First-principles data

Ti4WRu3 (P4/mmm) by r²SCAN+rVV10 → unit cell volume 117.3 Å³, number of atoms in the cell 8
TiSiGe (P2/c, no. 13) by r2SCAN → unit cell volume (Z = 4) 178.6 Å³